Simulation summary

With r2SCAN+rVV10 with HSE06 band edges, we obtain for Ru(0001) on HfO2(001) (tetragonal zirconia structure) an E_c − E_F at the interface of 2.23 eV. Calculations on electrons in La3Si3Cl2 (C2/m) with HSE06+SOC yield a (PF/τ)_max (300 K) of 0.085 ×10¹⁰ W/(m K² s), a (PF/τ)_max (600 K) of 1.1 ×10¹⁰ W/(m K² s) and a (PF/τ)_max (900 K) of 3.9 ×10¹⁰ W/(m K² s). Calculations on MgCd7Te8 (F-43m) with r2SCAN+rVV10 yield a G of 13.5 GPa, a Young's modulus of 36.5 GPa, a lateral contraction ratio ν of 0.36, a mass density of 5.52 g/cc, a modulus of hydrostatic compression of 42.1 GPa and a universal anisotropy index (5G_V/G_R + K_V/K_R − 6) of 0.99. With r²SCAN, we obtain for YbAmO4 (No. 166) (remark: Three compounds that might be among its lowest competing phases, Yb5Am5O19 (structure by analogy, space group P1, with 29 atoms in its primitive cell), Yb5Am5O19 (structure by analogy, space group Cm, with 29 atoms in its primitive cell) and Yb6Am3O17 (structure by analogy, space group C2, with 26 atoms in its primitive cell), went uncalculated, so the energy above the hull may be too low) an E_hull of 0.0 meV/atom.